{"compound": "C", "space_group": "Fd-3m", "system": "B on C's site next to P on C's site", "method": "HSE06 hybrid DFT", "spin magnetic moment in the 0 charge state [μ_B]": 0}
{"compound": "α-Al2O3", "space_group": "R-3c", "system": "La on Al's site next to Ti on Al's site", "method": "HSE06 hybrid DFT", "remark": "another spin is within 0.1 eV", "spin magnetic moment in the +3 charge state [μ_B]": 0}
{"compound": "monoclinic HfO2", "system": "(S_O + La_Hf) complex", "method": "HSE06 hybrid DFT", "remark": "the host may rearrange around La_Hf–S_O(+3); a level of La_Hf–S_O may be missing", "spin magnetic moment in the +3 charge state [μ_B]": 0}
{"compound": "bixbyite In2O3", "space_group": "Ia-3", "system": "C on O's site next to Zr on In's site", "method": "HSE06 hybrid DFT", "spin magnetic moment in the 0 charge state [μ_B]": 1}